Simulation summary

| crystal | space group | theory | result |
|---|---|---|---|
| HfZr5Ru4 | No. 123 | MACE-MPA-0 (machine-learned potential) | volume of the unit cell 185.4 Å³; number of formula units Z 1 |
| SnSi4 | No. 8 | GFN1-xTB (tight binding) | unit cell volume 471.5 Å³; number of formula units Z 4 |
| ordered Sn0.0625Ge0.75Si0.1875 | No. 156 | r²SCAN | cell volume 366.9 Å³; number of atoms in the cell 16 |
| NiRh4Ir7 | No. 2 | r²SCAN | volume of the conventional unit cell (Z = 1) 165.8 Å³ |
| bismuth trisulfide | No. 12 | r²SCAN+rVV10 | unit cell volume 540.0 Å³; number of atoms in the cell 20; volume per atom 27.00 Å³ |
| LaY2NC2 | No. 164 | r²SCAN-L | unit cell volume (6 atoms) 102.0 Å³; volume per atom 17.00 Å³ |
| Cd3Zn2Se5 | No. 44 | GGA-PBEsol | unit cell volume 514.6 Å³; number of formula units Z 2 |
| LaCu2Si2 | No. 139 | GGA-PBEsol | volume of the unit cell 166.1 Å³; number of formula units Z 2 |
| HfZr3Mo2Si4 | Amm2 | r²SCAN | volume of the unit cell 339.7 Å³; number of formula units Z 2 |
| Gd2AlGe6 | No. 12 | PBE+U | cell volume (36 atoms) 753.1 Å³ |
| Pd2TiO6 | P21/m | r²SCAN | unit cell volume 209.2 Å³; number of atoms in the cell 18 |
| BaW2O7 | No. 14 | r²SCAN | volume of the conventional unit cell (40 atoms) 541.6 Å³ |
| K2AuBi | No. 63 | r²SCAN | unit cell volume (Z = 4) 567.7 Å³ |
| Li2InCl3 | No. 71 | MACE-MPA-0 (machine-learned potential) | volume of the unit cell 276.8 Å³; number of formula units Z 2 |
| Au4Cu | No. 166 | GGA-PBE | unit-cell volume (hexagonal axes, 15 atoms) 254.1 Å³ |
| LiBa2CuO4 | No. 123 | HSE | cell volume V 121.2 Å³; number of formula units Z 1 |
| rutile tungsten dioxide | No. 136 | PET-OMAD-S (machine-learned potential) | unit cell volume (Z = 2) 65.88 Å³ |
| Pt5Au | No. 123 | GGA-PBEsol | unit cell volume (6 atoms) 92.08 Å³ |
| LaAu2Si2 | No. 139 | r²SCAN | cell volume V (10 atoms) 195.9 Å³ |
| BaMg5Zn2 | No. 71 | r²SCAN | volume of the conventional unit cell 398.1 Å³; number of formula units Z 2 |
| platinum silicide | No. 19 | r²SCAN | cell volume V 121.1 Å³; number of formula units Z 4 |
| NaY(PO4)F | C2/m | r²SCAN | conventional cell volume (32 atoms) 384.6 Å³ |
| ordered Al0.5Ga1.5NAs | No. 160 | r²SCAN | unit cell volume (hexagonal axes, 24 atoms) 400.3 Å³ |
| NiPd3Be | No. 99 | r²SCAN | cell volume V (Z = 2) 126.0 Å³ |